Computed values

- Ga4Pt3Sr (space group P4/mmm), Ni dopant on a Pt site (5-fold site), 8.33% Ni: DFT (PBEsol) density of states within about 0.4 eV of the Fermi level 0.433 states/eV per atom
- C5H7BrO2 (space group P212121): r2SCAN+rVV10 gap slope with pressure -88.8 meV/GPa, theoretical gap slope with log volume 1.09 eV, theoretical least direct gap slope with log volume 0.85 eV, hydrostatic bulk modulus 12.3 GPa
- Co3Pd (space group Imm2): EAM (force field) volume 12.2 Å³ per atom
- AuCuPdZn (space group F-43m): DFT (r2SCAN) (remark: elastically unstable) elastic constant (C11) 147 GPa, elastic constant (C12) 165 GPa, elastic constant (C44) 79.7 GPa
- C18H17BrN2O2 (space group P21): r2SCAN+rVV10 mean Bader basin volume (C) 9.8 Å³, mean Bader basin volume (H) 6.0 Å³, mean Bader basin volume (O) 17.3 Å³, mean Bader basin volume (N) 12.1 Å³, mean Bader basin volume (Br) 35.6 Å³
- α-quartz GeO2 (space group P3121), F on O's site next to a vacancy of O: PBE0 transition level above valence band (+1/-1) 4.53 eV
- BaGeHfO5 (space group C2/c): DFT (r2SCAN) (remark: elastically unstable) elastic constant (C11) 180 GPa, elastic constant (C12) 63.1 GPa, elastic constant (C13) 65.5 GPa, elastic constant (C22) 257 GPa, elastic constant (C23) 83.2 GPa, elastic constant (C33) 199 GPa
- RbPaF6 (space group Cmme): r2SCAN+rVV10 barrier to sliding 5.28 meV/Å², barrier to sliding, at the harder gap if there are two 5.28 meV/Å²
- Cu2GaZn (space group Pmmn): DFT (r2SCAN) states at the Fermi level per eV per atom of its element (Cu 3d) 0.078, states at the Fermi level per eV per atom of its element (Zn 3d) 0.009, states at the Fermi level per eV per atom of its element (Ga 4s) 0.062, states at the Fermi level per eV per atom of its element (Ga 4p) 0.37
- Ba2Cu3HoO6 (space group P4/mmm): r2SCAN+U electrons per atom (filled shells, O 2p) 5.2, band centre from the valence band top (filled shells, O 2p) -2.70 eV
- C16H4F6As2S2 (space group P-1): r2SCAN+D3(BJ) formation energy -0.32 eV per atom
- SSe2Zr (space group P21/m), at 300 K: r2SCAN+rVV10 frequency below which heat is carried (50%) 60 cm-1, frequency below which heat is carried (90%) 116 cm-1